Computed values

| crystal | symmetry | functional | result |
|---|---|---|---|
| SnU | Pm-3m | OFR2 | cell volume V (Z = 1) 51.34 Å³ |
| LaZrNO2 | Pmma | PBEsol | cell volume V (Z = 2) 141.8 Å³ |